First-principles data

crystal  space group  system  theory  result
Pt₂EuSi₂  P4/nmm, tetragonal  neutral vacant Si site, Wyck. 2b, frac. coords. 0.75 0.25 0.5, Si-rich environment  r²SCAN  formation energy 1.6 eV
C₉H₁₁FN₂O₅  P2₁, monoclinic  -  r²SCAN + SOC  valence spin splitting 0.00 meV; conduction spin splitting 0.00 meV
ZnMgLa₄  P4/mmm, tetragonal  -  r²SCAN  electrons per atom (filled shells, La 5d) 2.5; band centre from the Fermi level (filled shells, La 5d) -1.06 eV; electrons per atom (filled shells, La 4f) 0.1; band centre from the Fermi level (filled shells, La 4f) -0.68 eV; electrons per atom (filled shells, Zn 3d) 9.9; band centre from the Fermi level (filled shells, Zn 3d) -7.12 eV
BiAgCu  P3, trigonal  -  r²SCAN+rVV10  formation energy 0.1 eV per atom